Calculated properties

r²SCAN+rVV10 run on TaGa3Sr3Si2O14 (P321, #150) finished: volume of the conventional unit cell = 300.2 Å³, number of atoms in the cell = 23
HSEsol run on RbNa2SbSe4 (I-42m) finished: volume of the conventional unit cell (16 atoms) = 503.2 Å³